Crystal	Symmetry	Theory	Unit cell volume (Z = 4) [Å³]
HgGeSe	C2/m	r2SCAN+rVV10	322.1